Simulation summary

Task: estimate the DFT-HSE06 result for Na2PbPuF8 (Pmmm).
Answer: calculated band-gap energy 2.11 eV

Task: estimate the DFT-HSE06 result for Sc2CuSi2 (P4/mbm) (on the lattice of Sc2AgSi2).
Answer: calculated band-gap energy 0.00 eV

Task: estimate the DFT-HSE06 result for a random alloy of Zr0.762W0.238S2 (P-3m1).
Answer: calculated band-gap energy 0.51 eV

Task: estimate the M08-HX result for Ga5PSb4 (Cm).
Answer: calculated band-gap energy 3.00 eV

Task: estimate the DFT-HSE06 result for TaV₇ (I4/mmm) (pressurized to 4 GPa).
Answer: calculated band-gap energy 0.00 eV

Q: What does DFT-HSE06 give for AsNO (P3₂)?
A: The calculated band-gap energy is 3.81 eV.

Q: What does evGW@r²SCAN give for KTlCl₄ (I4₁/a) ((100)-plane biaxial strain: +3%)?
A: The calculated band-gap energy is 6.07 eV.

Q: What does DD-r²SCANH give for C7H5NO5 (P-1) (+0.8% biaxial strain in the (100) plane)?
A: The calculated band-gap energy is 5.17 eV.